Calculated properties

## MoNbSe4 in P-6m2, hexagonal
PBE+D3(BJ) results
volume of the conventional unit cell: 122.3 Å³
number of formula units Z: 1

## Sn3AgLa3 in Cmcm, orthorhombic
r²SCAN results
volume of the conventional unit cell: 842.0 Å³
number of atoms in the cell: 28

## Ni2IrRu3 in P3m1, trigonal
r²SCAN results
volume of the conventional unit cell: 76.74 Å³
number of formula units Z: 1
volume per atom: 12.79 Å³

## Pt4Re2Si in P4/mmm, tetragonal
r²SCAN results
volume of the conventional unit cell: 105.9 Å³
number of atoms in the cell: 7
volume per atom: 15.13 Å³

## LiInSe2 in R-3m
CHGNet 0.3.0 (machine-learned potential) results
volume of the conventional unit cell (hexagonal axes, 12 atoms): 264.3 Å³
volume per atom: 22.02 Å³

## Mg4TiIn in Amm2
PBEsol results
volume of the conventional unit cell: 252.6 Å³
number of formula units Z: 2
volume per atom: 21.05 Å³

## H2InBr5 in P1, triclinic
HSE06+D3(BJ) results
volume of the conventional unit cell (8 atoms): 223.4 Å³

## CoLaGe2 in Cmcm, orthorhombic
PBEsol results
volume of the conventional unit cell (16 atoms): 298.4 Å³

## Pd7W in Fm-3m, cubic
r²SCAN results
volume of the conventional unit cell: 477.7 Å³
number of atoms in the cell: 32

## Ga3AlAsBi3 in Pmm2, orthorhombic
TPSS results
volume of the conventional unit cell: 241.5 Å³
number of formula units Z: 1
volume per atom: 30.19 Å³

## tetragonal CuO in I4/mmm, tetragonal
r²SCAN+U+rVV10 results
volume of the conventional unit cell (4 atoms): 39.68 Å³

## BiZnBaH in P3m1, trigonal
r²SCAN results
volume of the conventional unit cell: 99.07 Å³
number of formula units Z: 1
volume per atom: 24.77 Å³